First-principles data

## SnZrS3 (Pnma), N substitutional on S (NS), growth environment most conducive to this defect, lattice site 4c (0.01, 0.25, 0.89)
r2SCAN+rVV10 with HSE06 band edges results
formation energy in the 0 charge state with the Fermi level at the valence band maximum: 1.62 eV
formation energy in the -1 charge state with the Fermi level at the valence band maximum: 1.64 eV

## MoW3S2Se6 (P3m1), biaxial ε∥ = +1.5%, (0001) plane
GFN1-xTB (tight binding) results
remark: doubtful: it relaxed to a cell whose proportions differ from the given one's by over 8%
frequency of the lowest Γ-point optical mode (negative values denote imaginary frequencies): 14.07 1/cm